Q: What does r2SCAN meta-GGA give for NaCu2Ti2Te4 (R3m) (no spin)?
A: The volume is 23.2 Å³ per atom.

Q: What does r2SCAN meta-GGA give for Sr2HfZrO6 (P2_1/c)?
A: The density is 6.52 g/cm³, the energy above competing phases is 0 meV/atom and the cohesive energy is 6.89 eV/atom.

Q: What does GGA-PBEsol give for K2Te (dipotassium telluride) (Fm-3m) (+1% uniaxial strain along [001]) (remark: without LO-TO splitting)?
A: The highest zone-center phonon frequency is 112 cm⁻¹.

Q: What does GGA-PBE give for TaNbRu2 (P4/mmm) (-3.6% biaxial strain in the (001) plane)?
A: The strain normal to the (001) plane is 4.248 %.

Task: estimate the r2SCAN+rVV10 result for Cs3CoCl6 (Fm-3m).
Answer: volume 31.5 Å³ per atom

Q: What does MS2 give for SrZn2Sb2 (P-3m1) (remark: doubtful)?
A: The density of states within about 0.2 eV of the Fermi level is 0.036 states/eV per atom.

Q: What does r2SCAN+rVV10 give for Sn2C8(P2O7) (P-3)?
A: The volume is 15.3 Å³ per atom.

Task: estimate the r2SCAN with spin-orbit coupling, ΔSCF scaled to measurement result for BaSrSi2O6 (P2_1).
Answer: energy of Pb²⁺'s A band in absorption 4.91 eV

Task: estimate the r2SCAN+U result for Na5Fe3O8 (P-1).
Answer: density 3.92 g/cm³

Experiment gives Ni2TiAl (Fm-3m) a density of 6.38 g/cm³ (DO3).
Q: What does GGA-PBE give for β′-Ni2TiAl?
A: The density is 6.22 g/cm³, the energy above competing phases is -71 meV/atom, the cohesive energy is 5.18 eV/atom and the states at Fermi level is 0.90 per eV per atom.

Task: estimate the GGA-PBE result for CaLaRu4 (F-43m).
Answer: density 8.64 g/cm³, energy above competing phases 103 meV/atom, cohesive energy 5.49 eV/atom and states at Fermi level 1.58 per eV per atom

In the lab, Si0.5Ge0.5 (alloy, amorphous) shows an optical gap of 1.43 eV (film, hydrogenated a-Si,Ge:H, about 50 at.% Ge, magnetron sputtered, Tauc plot).
Task: estimate the SCAN result for SiGe (Ama2) (+1.6% uniaxial strain along [100]).
Answer: calculated band gap 0.55 eV